DFT results

When AlGaGe2Se2 [P2/m] is calculated with LDA, the mean electron mass is 0.09 electron masses.
When C₁₀H₄Br₂N₄S₄ [P2₁/c] (under 3 GPa) is calculated with HISS, the mean electron mass is 1.33 electron masses.
When BaO3 [Aea2] is calculated with HSE06, the mean electron mass is 0.94 electron masses.
We ran r2SCAN on Li₄Ba₃P₄ [Immm] and found that its mean electron mass is 0.54 electron masses.
When GaVO₃ [P6₃/mmc] is calculated with r2SCAN+U, the mean electron mass is 2.40 electron masses.
We ran r2SCAN on Rb2LaBiS4 [P2/m] and found that its mean electron mass is 0.43 electron masses.
We ran r2SCAN on InGaGe₂O₇ [Imma] and found that its mean electron mass is 0.23 electron masses.
We ran PBEsol on InGa₂AlSb₃As [P1] (remark: doubtful: the gap is so narrow that the bands may be inverted) and found that its mean electron mass is 0.02 electron masses.